* CPuRu3 (Pm-3m, no. 221): DFT (LDA) (remark: other calculations of this phase find no net moment) magnetic moment per formula unit 3.81 μB
* WV2SnS8 (P2/m): HSE06+D3(BJ) (remark: doubtful: the cell isn't fully relaxed; another spin order may be lower) magnetic moment per formula unit 2.57 μB
* Ca2C (P4/mmm): DFT-r2SCAN magnetic moment per formula unit 0.00 μB
* Cl5NaU (C2/c, no. 15): r²SCAN+U magnetic moment per formula unit 0.00 μB